Compound	Space group	Case	Method	Calculated E_g of the junction material (with SOC) [eV]
ZnGa2As2S	Imm2	donors: 5, acceptors: 5, bias: 0.3	HSE06 with spin-orbit coupling, on the junction's k-mesh	1.80